Computed values

At the PBE+D3 level, inverse spinel magnesium indium sulfide (Imma, #74) (remark: in the model cell's axes, which needn't be the real crystal's) shows an elastic constant C11 of 122 GPa, an elastic constant C12 of 37.0 GPa, an elastic constant C13 of 62.5 GPa, an elastic constant C33 of 90.4 GPa, an elastic constant C44 of 38.3 GPa and an elastic constant C66 of 13.9 GPa.
At the PET-MAD-S 1.6+D3(BJ) (machine-learned potential) level, Na3H2At (I4/mmm, #139) shows an elastic constant C11 of 24.94 GPa, an elastic constant C12 of 26.05 GPa, an elastic constant C13 of 5.05 GPa, an elastic constant C33 of 39.86 GPa and an elastic constant C44 of 9.61 GPa.